With r2SCAN+U, we obtain for BaCr3(BO3)4 (space group R32) an elastic constant C11 of 338 GPa, an elastic constant C12 of 137 GPa, an elastic constant C13 of 114 GPa, an elastic constant C33 of 179 GPa, an elastic constant C44 of 64.9 GPa and an elastic constant C14 of 29.6 GPa. With r2SCAN+U, we obtain for chiolite-type Na₅Cr₃F₁₄ an elastic constant C11 of 94.4 GPa, an elastic constant C12 of 11.9 GPa, an elastic constant C13 of 32.5 GPa, an elastic constant C22 of 102 GPa, an elastic constant C23 of 34.5 GPa and an elastic constant C33 of 74.4 GPa. Calculations on tetragonal La₂Sc₂BiSb (space group I4mm, No. 107) with r2SCAN+rVV10 yield an elastic constant C11 of 95.5 GPa, an elastic constant C12 of 47.7 GPa, an elastic constant C13 of 42.0 GPa, an elastic constant C33 of 105 GPa, an elastic constant C44 of 29.5 GPa and an elastic constant C66 of 58.4 GPa. Calculations on Mg3Cr2O8 (space group C2221) with r2SCAN+U and HSE06 yield an elastic constant C44 of 58.4 GPa, an elastic constant C55 of 78.8 GPa and an elastic constant C66 of 63.0 GPa. Calculations on rhombohedral CaBiO₃ (space group R3, No. 146) with r²SCAN yield an elastic constant C11 of 202 GPa, an elastic constant C12 of 102 GPa, an elastic constant C13 of 82.5 GPa, an elastic constant C33 of 132 GPa, an elastic constant C44 of 53.1 GPa and an elastic constant C14 of 0.6 GPa. With r²SCAN, we obtain for orthorhombic Ta₃WMn₄ (space group Pmmm, No. 47) an elastic constant C11 of 509 GPa, an elastic constant C12 of 146 GPa, an elastic constant C13 of 148 GPa, an elastic constant C22 of 440 GPa, an elastic constant C23 of 219 GPa and an elastic constant C33 of 439 GPa. Calculations on monoclinic Ba₆BiP₃ (space group P2₁/m, No. 11) with r2SCAN+rVV10 yield an elastic constant C46 of -0.6 GPa. With r²SCAN, we obtain for La3Ni2Au2 (space group C2/m) an elastic constant C44 of 22.6 GPa, an elastic constant C55 of 26.5 GPa, an elastic constant C66 of 11.5 GPa, an elastic constant C15 of 3.0 GPa, an elastic constant C25 of 6.8 GPa and an elastic constant C35 of 2.9 GPa. Calculations on tetragonal KNaO (space group P4/nmm, No. 129) with r²SCAN yield an elastic constant C11 of 79.6 GPa, an elastic constant C12 of 10.7 GPa, an elastic constant C13 of 33.2 GPa, an elastic constant C33 of 72.5 GPa, an elastic constant C44 of 13.6 GPa and an elastic constant C66 of 22.8 GPa. Calculations on Y4MgCr3O12 (space group P-1) with r2SCAN+U yield an elastic constant C45 of 2.3 GPa, an elastic constant C46 of -0.4 GPa and an elastic constant C56 of 2.1 GPa. Calculations on orthorhombic erbium monosilicide (space group Pnma, No. 62) with r²SCAN yield an elastic constant C44 of 67.8 GPa, an elastic constant C55 of 69.5 GPa and an elastic constant C66 of 103 GPa. With r2SCAN+rVV10, we obtain for triclinic C₉H₁₀N₂O₅ (space group P1̄, No. 2) an elastic constant C44 of 13.4 GPa, an elastic constant C55 of 6.9 GPa, an elastic constant C66 of 10.4 GPa, an elastic constant C14 of 2.7 GPa, an elastic constant C15 of -4.7 GPa and an elastic constant C16 of -4.7 GPa. With r²SCAN, we obtain for hexagonal Y₃CoGa₃Sn₂ (space group P6̄2m, No. 189) an elastic constant C11 of 105 GPa, an elastic constant C12 of 51.4 GPa, an elastic constant C13 of 43.6 GPa, an elastic constant C33 of 156 GPa and an elastic constant C44 of 65.8 GPa. Calculations on orthorhombic CeIrAl (space group Pnma, No. 62) with r²SCAN yield an elastic constant C11 of 166 GPa, an elastic constant C12 of 87.8 GPa, an elastic constant C13 of 87.9 GPa, an elastic constant C22 of 171 GPa, an elastic constant C23 of 97.9 GPa and an elastic constant C33 of 176 GPa. With r²SCAN, we obtain for monoclinic Y₂CuPdO₆ (space group P2₁/c, No. 14) (remark: elastically unstable) an elastic constant C46 of -3.0 GPa. With r²SCAN, we obtain for orthorhombic Fe₆NiPt (space group Cmmm, No. 65) an elastic constant C11 of 232 GPa, an elastic constant C12 of 173 GPa, an elastic constant C13 of 175 GPa, an elastic constant C22 of 302 GPa, an elastic constant C23 of 95.4 GPa and an elastic constant C33 of 298 GPa.